Simulation summary

Task: estimate the PET-MAD-S 1.6 (machine-learned potential) result for Zn5S2Se2Te (space group I4mm).
Answer: unit cell volume 399.9 Å³ and number of formula units Z 2

Q: What does r2SCAN give for TlNi3Se3 (space group R-3)?
A: The unit-cell volume (hexagonal axes) is 881.6 Å³ and the number of formula units Z is 6.